[r²SCAN] Ca5AlSiSb (Ima2), (211) surface: surface energy σ = 0.7 J m-2